| compound | space group | functional | unit cell volume (8 atoms) [Å³] |
|---|---|---|---|
| YZnPO | P4/nmm, #129 | DFT (r2SCAN) | 130.6 |